First-principles data

formula & space group & method & remark & result \\
\hline
RhCoAl$_{2}$ & Fm$\bar{3}$m & PBEsol & - & unit cell volume (Z = 4) 196.1 Å³ \\
Li$_{2}$MnOSe & P4/mmm & r2SCAN+rVV10 & - & unit cell volume (10 atoms) 134.4 Å³ \\
LiPd$_{2}$In & Fm$\bar{3}$m & r²SCAN & - & unit cell volume 248.5 Å³; number of atoms in the cell 16 \\
Zn$_{2}$TlSb$_{2}$ & I4cm & r²SCAN & - & unit cell volume 526.2 Å³; number of formula units Z 4; volume per atom 26.31 Å³ \\
Hf2PtNiSi2 & R3m & r²SCAN & - & unit cell volume (hexagonal axes, 18 atoms) 311.4 Å³ \\
TiSeF$_{8}$ & P$\bar{1}$ & r2SCAN+rVV10 & - & unit cell volume 280.6 Å³; number of atoms in the cell 20; volume per atom 14.03 Å³ \\
LuGa$_{2}$Al$_{2}$ & I4/mmm & CHGNet 0.3.0 (machine-learned potential) & - & unit cell volume (Z = 2) 188.4 Å³ \\
Mg$_{2}$Co$_{5}$B$_{4}$ & Pbam & r²SCAN & - & unit cell volume (Z = 2) 206.4 Å³ \\
C$_{15}$H$_{23}$AlSi & P$\bar{1}$ & r2SCAN+rVV10 & - & unit cell volume 735.2 Å³; number of atoms in the cell 80; volume per atom 9.190 Å³ \\
TmAu$_{2}$ & I4/mmm & revPBE+D3 & - & unit cell volume (6 atoms) 116.8 Å³ \\
Na$_{3}$TlPb$_{4}$ & I4$_{1}$22 & r²SCAN & - & unit cell volume 912.6 Å³; number of atoms in the cell 32 \\
Hf$_{2}$GeSn & R3m & WC & - & unit cell volume (hexagonal axes) 262.7 Å³; number of formula units Z 3; volume per atom 21.89 Å³ \\
beta-GeTe & - & RPBE & - & unit cell volume (Z = 4) 224.0 Å³ \\
L10 NiFe & P4/mmm & PET-OMat-S (machine-learned potential) & - & unit cell volume 22.39 Å³; number of atoms in the cell 2; volume per atom 11.19 Å³ \\
Tl$_{3}$FeO$_{6}$ & R$\bar{3}$ & HSE06 & - & unit cell volume (hexagonal axes) 805.8 Å³; number of atoms in the cell 60; volume per atom 13.43 Å³ \\
CdGaBiTe & R3m & optB88-vdW & - & unit cell volume (hexagonal axes, 12 atoms) 421.1 Å³ \\
PbZnTe$_{2}$ & P$\bar{4}$m2 & PBEsol & - & unit cell volume 144.1 Å³; number of atoms in the cell 4; volume per atom 36.03 Å³ \\
MgCuAl & Imma & HSE06 & - & unit cell volume 191.3 Å³; number of formula units Z 4 \\
Td-WTe$_{2}$ & - & BLYP & it relaxed far from the starting structure & unit cell volume 673.1 Å³; number of atoms in the cell 12 \\
Hg2SSe & P3m1 & revPBE+D3(BJ) & - & unit cell volume 109.7 Å³; number of formula units Z 1 \\
TaTiO$_{4}$ & Cmmm & MACE-MPA-0 (machine-learned potential) & - & unit cell volume 137.1 Å³; number of formula units Z 2; volume per atom 11.43 Å³ \\
Sr2Y2O5 & P4/mmm & PBEsol & - & unit cell volume 149.0 Å³; number of formula units Z 1 \\
YbIn$_{2}$ & P6$_{3}$/mmc & r2SCAN+rVV10 & - & unit cell volume (6 atoms) 153.7 Å³; volume per atom 25.61 Å³ \\
La2CBr2 & Ibam & PBE & - & unit cell volume (Z = 4) 593.2 Å³ \\
Mg4RhCu & P4/mmm & r2SCAN-L & - & unit cell volume (6 atoms) 101.8 Å³; volume per atom 16.96 Å³ \\
Hf$_{3}$NbN$_{4}$ & P$\bar{6}$m2 & HSE12s & - & unit cell volume 89.79 Å³; number of atoms in the cell 8 \\
CoCr$_{3}$RhO$_{12}$ & P$\bar{1}$ & r2SCAN+U & - & unit cell volume (34 atoms) 497.1 Å³; volume per atom 14.62 Å³ \\
CuPd$_{3}$Ni$_{4}$ & R$\bar{3}$m & PBEsol & - & unit cell volume (hexagonal axes) 294.5 Å³; number of formula units Z 3; volume per atom 12.27 Å³ \\
YZrZn$_{2}$ & P4/mmm & HSE06 & - & unit cell volume (Z = 1) 82.27 Å³ \\
CuCo$_{7}$(TeO$_{4}$)(SO$_{4}$)$_{7}$ & P1 & r2SCAN+U & - & unit cell volume 549.1 Å³; number of atoms in the cell 48 \\
K3Mo10O30 & C2/m & r²SCAN & - & unit cell volume 1222 Å³; number of formula units Z 2 \\
Sn3C2Ge & P63mc & rev-vdW-DF2 & - & unit cell volume 241.3 Å³; number of atoms in the cell 12 \\